Computed values

1. YBCO-124 (Ba2YCu4O8): DFT-r2SCAN Drude plasma energy ħΩ_p 2.38 eV, rms Fermi velocity ⟨v_F²⟩^(1/2) 4.43 ×10⁵ m/s, resistivity–mean free path product (ρλ) 40.0 ×10⁻¹⁶ Ω m², minimum plasma frequency 0.53 eV, largest intraband plasma frequency 3.94 eV, ρ_0λ along the best axis 15.1 ×10⁻¹⁶ Ω m²
2. Na2GeN2 [I4/mmm], -1.5% biaxial strain in the (100) plane: DFT-r2SCAN (remark: without LO-TO splitting) highest Γ-point phonon frequency 995 1/cm
3. SrNbNO2 [P4mm]: HSE06+BSE binding energy of the lowest Q = 0 exciton 0.419 eV, energy of the first bright exciton 3.095 eV, refractive index at λ = 589 nm from the Bethe–Salpeter equation 2.287
4. Tl2PtBrCl5 [I4mm, #107]: r2SCAN + SOC spin splitting of the valence band 4 meV, CB spin splitting 0.00 meV